At the DFT (r2SCAN) level, the (100) surface of Fe2MnSi [Fm-3m] (ending in MnSi over 2 Fe) shows a work function Φ of 3.51 eV. At the DFT (r2SCAN) level, the (111) surface of Ti3Zn3N [Fd-3m] (ending in 3 Ti over ZnN3) shows a work function Φ of 3.60 eV.